{"formula": "NiSi3P3", "sg": "Imm2", "xc": "r²SCAN", "volume of the unit cell [Å³]": 492.2, "number of atoms in the cell": 28}
{"formula": "trigonal NaTbMgZr2B5", "sg": "P-3m1", "xc": "r2SCAN+rVV10", "cell volume (Z = 2) [Å³]": 292.2, "volume per atom [Å³]": 14.61}
{"formula": "Ga7Ge2", "sg": "P-1", "xc": "r²SCAN", "volume of the conventional unit cell [Å³]": 1477, "number of atoms in the cell": 72, "volume per atom [Å³]": 20.52}
{"formula": "triclinic C6H18Cl3InO3S3", "sg": "P-1", "xc": "r2SCAN+rVV10", "unit cell volume (68 atoms) [Å³]": 776.6}
{"formula": "tetragonal cerium(IV) oxide", "sg": "I4_1/amd", "xc": "MACE-MPA-0 (machine-learned potential)", "volume of the conventional unit cell [Å³]": 219.1, "number of atoms in the cell": 12}
{"formula": "rhombohedral NaCuZnF6", "sg": "R-3", "xc": "r²SCAN", "cell volume V (hexagonal axes) [Å³]": 657.2, "number of atoms in the cell": 54, "volume per atom [Å³]": 12.17}
{"formula": "monoclinic CrFe4", "sg": "C2/m", "xc": "MEAM (force field)", "unit-cell volume [Å³]": 117.9, "number of formula units Z": 2}
{"formula": "Ta3Ir5", "sg": "Pbam", "xc": "SevenNet-0 (machine-learned potential)", "unit-cell volume (16 atoms) [Å³]": 251.0, "volume per atom [Å³]": 15.69}
{"formula": "Lu2SiO5", "sg": "P21/c", "xc": "r²SCAN", "cell volume (32 atoms) [Å³]": 388.8}
{"formula": "cubic Ba3GeO", "sg": "Pm-3m", "xc": "HSE06", "volume of the unit cell [Å³]": 155.0, "number of atoms in the cell": 5}
{"formula": "LiMnAsO", "sg": "Pmma", "xc": "MACE-MPA-0 (machine-learned potential)", "unit cell volume (Z = 2) [Å³]": 130.3}
{"formula": "MgHgTe2", "sg": "R3m", "xc": "r2SCANh", "unit-cell volume (hexagonal axes, 12 atoms) [Å³]": 412.3}
{"formula": "KTlS", "sg": "P3m1", "xc": "LDA", "conventional cell volume (Z = 1) [Å³]": 87.32}
{"formula": "C14 TiZn2", "xc": "PBE", "cell volume V [Å³]": 181.4, "number of formula units Z": 4, "volume per atom [Å³]": 15.12}
{"formula": "ilmenite-type TlSbO3", "sg": "R-3", "xc": "r2SCAN+rVV10", "conventional cell volume (hexagonal axes, Z = 6) [Å³]": 516.9, "volume per atom [Å³]": 17.23}
{"formula": "trigonal MgTlO6I", "sg": "P312", "xc": "WC", "unit cell volume [Å³]": 111.5, "number of formula units Z": 1, "volume per atom [Å³]": 12.39}
{"formula": "monoclinic Sn5GeSi3C", "sg": "Cm", "xc": "HISS", "volume of the unit cell (Z = 2) [Å³]": 486.1}
{"formula": "tetragonal NiCu8Sb3", "sg": "I-4m2", "xc": "PET-MAD-S 1.6 (machine-learned potential)", "volume of the conventional unit cell (Z = 2) [Å³]": 340.7, "volume per atom [Å³]": 14.20}
{"formula": "monoclinic NbV2O6", "sg": "P2_1", "xc": "r2SCAN+U", "volume of the unit cell (18 atoms) [Å³]": 190.6}
{"formula": "cristobalite-type boron orthophosphate", "sg": "I-4", "xc": "r²SCAN", "conventional cell volume (Z = 2) [Å³]": 126.3}
{"formula": "MgSO3", "sg": "R-3", "xc": "vdW-DF3-opt2", "unit cell volume (hexagonal axes, 30 atoms) [Å³]": 369.9}
{"formula": "Zr2Ni3Si4", "sg": "Cmce", "xc": "r²SCAN", "unit cell volume (36 atoms) [Å³]": 486.7}
{"formula": "rhombohedral Rb2SrCr2O8", "sg": "R-3m", "xc": "r²SCAN", "unit cell volume (hexagonal axes, 39 atoms) [Å³]": 621.5, "volume per atom [Å³]": 15.94}
{"formula": "rhombohedral GaAlP2", "sg": "R3m", "xc": "PET-OMat-S (machine-learned potential)", "cell volume (hexagonal axes) [Å³]": 250.5, "number of formula units Z": 3}